Crystal	Space group	System	Method	Remark	Result
ordered Hf0.125Ti0.875N	Fm-3m	-	r²SCAN	-	mean Hf on-site force constant 328 N/m; mean Ti on-site force constant 182 N/m; mean N on-site force constant 234 N/m
a-O63.64La18.18Si18.18	-	point defect Sn_Si, avg. over sites	HSE	this method failed its lab check; a learned potential made the glass	defect U_eff, charge state -1 -0.91 eV
PrCrTeO6	P-31c	(10-10) surface, ending in Cr (out of CrTe) over half a plane of O, half a plane of O, Te (out of CrTe) and Pr2O4	r²SCAN+U	-	surface energy per unit area 1.37 J/m²
C5H8LiNO4	P1	-	HSE	-	calculated VBM–CBM gap 6.84 eV
Hf3GaC2	P6_3/mmc	-	r²SCAN	-	single-axis rms displacement u_rms (Hf, 0 K) 0.026 Å; single-axis rms displacement u_rms (Ga, 0 K) 0.049 Å; single-axis rms displacement u_rms (C, 0 K) 0.050 Å
KCoMnS3	P2_1/m	-	r²SCAN	-	calculated VBM–CBM gap 0.10 eV
MoAgSbS (0001)	P6_3mc	-	r²SCAN+rVV10	may be polar	surface energy per unit area 0.87 J/m²
Ba2SeF2	I4/mmm	-	r²SCAN+rVV10	-	electric field gradient (EFG) Vzz at barium nuclei 3.90 ×10²¹ V/m²; EFG asymmetry parameter η at the Ba site 0.00; magnitude of CQ(Ba) 22.2 MHz; highest zero-field quadrupole resonance frequency of the Ba nuclei 11.1 MHz; electric field gradient (EFG) Vzz at selenium nuclei 1.26 ×10²¹ V/m²; EFG asymmetry parameter η at the Se site 0.00
K4HgP2	R-3m	at 300 kelvin	r²SCAN+rVV10	-	cubic force at classical thermal amplitudes (% of harmonic) 26; percentage contribution of four-phonon processes to the scattering of heat-carrying phonons 10; percentage contribution of tunneling to thermal conductivity 7
Cs2LiInF6	P-3m1	-	r²SCAN	without LO-TO splitting	ω_max(Γ) 521 cm^-1
CaLa7	Fm-3m	-	r²SCAN	-	electric field gradient (EFG) Vzz at calcium nuclei 0.00 ×10²¹ V/m²
Sr2InNbO6	P21/c	at 600 K	r²SCAN	-	cubic force at classical thermal amplitudes (% of harmonic) 22; percentage contribution of four-phonon processes to the scattering of heat-carrying phonons 17; percentage contribution of tunneling to thermal conductivity 34
Ta4AlB	P4/mcc	-	r²SCAN	-	DOS at EF with SOC 0.46 per eV per atom; cohesive energy per atom with spin-orbit coupling (SOC) 7.10 eV atom⁻¹
SrAu5Sn2	Immm	-	r²SCAN	-	ωp 4.96 eV; root-mean-square Fermi velocity 7.98 ×10⁵ m/s; ρ0λ product 16.5 ×10⁻¹⁶ Ω m²; ħω_p,min 4.92 eV; maximum Drude plasma frequency 5.03 eV; ρ × λ (best axis) 15.6 ×10⁻¹⁶ Ω m²
P-3m1 MgI2(01-11) on P4mm BaTiO3(100), fit 3	-	-	r²SCAN+rVV10	-	ideal work of separation 0.880 J/m²; shortest interatomic distance across the interface 2.17 Å; interfacial dipole energy 1.20 eV
beta-MgSO4	-	-	r²SCAN	-	electron density-of-states effective mass 0.51 mₑ; CB effective density of states at 300 K 9.1e+18 per cm³; energy of the next conduction band above the lowest one 1.48 eV; hole effective mass 8.3 mₑ; density-of-states mass md* for holes 18 mₑ; hole effective density of states (Nv) at 300 K 1.9e+21 per cm³
Ta2Si/Si(111) contact, with Er segregation	-	-	r²SCAN with HSE06 band edges	this method failed its lab check; 4f levels left out	Schottky barrier height for electrons 0.33 eV; Schottky barrier height for holes 0.79 eV
Ba2Pd6AuSb	C2/m	-	r²SCAN	-	minimum Pd–Sb interatomic distance 2.58 Å; minimum Pd–Au interatomic distance 2.72 Å; minimum Ba–Pd interatomic distance 3.30 Å
MnInAl2	I4/mmm	-	LDA	without LO-TO splitting	ω_max(Γ) 333 cm^-1
Sc3Rh4Cd	R-3m	-	r²SCAN	-	calculated VBM–CBM gap 0.00 eV
Rb2MnV2O7	P4_2/mnm	-	r²SCAN+U	-	in-plane electron effective mass m*ab 14 mₑ
SrLa5F17	P1	conduction-band electrons	r²SCAN with spin–orbit coupling	The electrons are so heavy that they may hop rather than move in bands, which the calculation assumes	Seebeck coefficient at 300 K and a carrier concentration of 1e+18 cm⁻³ -836 μV/K; Seebeck coefficient at 300 K and a carrier concentration of 1e+19 cm⁻³ -638 μV/K; Seebeck coefficient at 300 K and a carrier concentration of 1e+20 cm⁻³ -440 μV/K; Seebeck coefficient at 300 K and a carrier concentration of 1e+21 cm⁻³ -242 μV/K
RbAuUTe3	Cmcm	-	r²SCAN+rVV10 shifted to the HSE06 gap	-	refractive index at 589 nm for light polarized along a 3.46; index of refraction for b-polarized light (589 nm) 2.95; n (E ∥ c, λ = 589 nm) 3.54
monolayer WS2 on V(100)	-	-	r²SCAN+rVV10 with HSE06 band edges	the sheet didn't stay whole; this method failed a lab check: a barrier's change between two contacts, against spectra	Schottky barrier height for electrons 0.857 eV; Schottky barrier height for holes 1.209 eV
C12H12AuClF6N3P	P-1	-	r²SCAN+rVV10	-	electric field gradient (EFG) Vzz at phosphorus nuclei 0.39 ×10²¹ V/m²; EFG asymmetry parameter η at the P site 0.20; electric field gradient (EFG) Vzz at chlorine nuclei 21.3 ×10²¹ V/m²; EFG asymmetry parameter η at the Cl site 0.15; magnitude of CQ(Cl) 42.0 MHz; highest zero-field quadrupole resonance frequency of the Cl nuclei 21.1 MHz
ZrTi5Pd6	Cmmm	-	r²SCAN	-	calculated VBM–CBM gap 0.00 eV
MgSiB4	P6/mmm	-	LDA	-	mean density of states in a window of roughly ±0.2 eV centred on EF 0.157 states/eV per atom
BaZn2AlSi	I4mm	-	r²SCAN	-	11 component of the elastic stiffness tensor in Voigt notation 101 GPa; 12 component of the elastic stiffness tensor in Voigt notation 29.2 GPa; 13 component of the elastic stiffness tensor in Voigt notation 42.7 GPa; 33 component of the elastic stiffness tensor in Voigt notation 99.3 GPa; 44 component of the elastic stiffness tensor in Voigt notation 57.1 GPa; 66 component of the elastic stiffness tensor in Voigt notation 39.7 GPa
CaAgZn2	Cmcm	-	r²SCAN	-	electric field gradient (EFG) Vzz at zinc nuclei -2.20 ×10²¹ V/m²; EFG asymmetry parameter η at the Zn site 0.80; magnitude of CQ(Zn) 6.48 MHz; highest zero-field quadrupole resonance frequency of the Zn nuclei 1.77 MHz
okayamalite (Ca2SiB2O7)	-	-	r²SCAN	-	electron Fröhlich parameter αe 2.20; conduction-band polaron binding energy 198 meV; effective mass of the electron polaron 0.93 mₑ; average LO phonon energy 88 meV
α-Sr3(PO4)2	R-3m	-	r²SCAN	-	combined compliance S11 + S12 (0 K) 5.30 1/TPa; 0 K compliance matrix element S13 -1.44 1/TPa; 0 K compliance matrix element S33 5.99 1/TPa
ScPtGa	Pnma	-	r²SCAN	-	modulus of rigidity 39 GPa; Young's modulus (Y) 106 GPa